Calculations on Ag1 In1 Te4 Zn2 (#121) (start: r²SCAN) with G₀W₀@r2SCAN yield a lowest direct QP gap from one-shot GW starting from r2SCAN of 1.64 eV and an energy of the minimum direct gap above Eg in r²SCAN-based G₀W₀ of 0.00 eV.